Calculated properties

At the r²SCAN level, triclinic barium tantalum oxide (Ba7Ta3O15) (#1) shows an electron mass (at 4° from a) of 9.3 m_e. At the r²SCAN level, Y3ReO7 (C2221) shows an electron mass (along a) of 1.5 m_e and an electron mass (along b) of 18 m_e.